Simulation summary

- Ru$_{3}$Si$_{2}$B$_{2}$ in Cmmm, No. 65: r²SCAN volume of the conventional unit cell 151.9 Å³, number of formula units Z 2
- cesium rubidium telluride (CsRb$_{5}$Te$_{3}$) in Pnma, No. 62: GGA-PBEsol volume of the conventional unit cell 1684 Å³, number of formula units Z 4